{"formula": "ScRa5O6", "sg": "No. 12", "xc": "r2SCAN meta-GGA", "volume of the conventional unit cell [Å³]": 491.3, "number of formula units Z": 2}
{"formula": "Hf2GeO6", "sg": "No. 19", "xc": "r²SCAN+U", "volume of the conventional unit cell (Z = 4) [Å³]": 391.3}
{"formula": "Na5SiP3O12", "sg": "No. 155", "xc": "r2SCAN meta-GGA", "volume of the conventional unit cell (hexagonal axes, 126 atoms) [Å³]": 1415}
{"formula": "WRuCN", "sg": "No. 31", "xc": "DFT (PBEsol)", "volume of the conventional unit cell [Å³]": 80.74, "number of formula units Z": 2, "volume per atom [Å³]": 10.09}
{"formula": "Ba3SeO6", "sg": "No. 148", "xc": "r2SCAN meta-GGA", "volume of the conventional unit cell (hexagonal axes, 30 atoms) [Å³]": 475.0}
{"formula": "IrRu3", "sg": "Imm2", "xc": "PET-OMAD-S (machine-learned potential)", "volume of the conventional unit cell [Å³]": 107.8, "number of formula units Z": 2, "volume per atom [Å³]": 13.48}
{"formula": "NiPt2CoFe4", "sg": "No. 38", "xc": "PET-OMat-S (machine-learned potential)", "volume of the conventional unit cell [Å³]": 185.4, "number of atoms in the cell": 16, "volume per atom [Å³]": 11.59}
{"formula": "WZ AlAs", "xc": "SevenNet-l3i5 (machine-learned potential)", "volume of the conventional unit cell [Å³]": 94.18, "number of formula units Z": 2, "volume per atom [Å³]": 23.55}
{"formula": "PbGeSi6C6Sn2", "sg": "Pm", "xc": "r2SCAN meta-GGA", "volume of the conventional unit cell [Å³]": 239.2, "number of atoms in the cell": 16, "volume per atom [Å³]": 14.95}
{"formula": "Ta2TiSi6", "sg": "No. 21", "xc": "PET-OMat-S (machine-learned potential)", "volume of the conventional unit cell (18 atoms) [Å³]": 261.5}
{"formula": "cubic CaF2", "xc": "DFT (PBEsol)", "volume of the conventional unit cell [Å³]": 159.3, "number of atoms in the cell": 12}
{"formula": "Ca10N4SeS3", "sg": "No. 1", "xc": "DFT (PBEsol)", "volume of the conventional unit cell [Å³]": 366.7, "number of formula units Z": 1}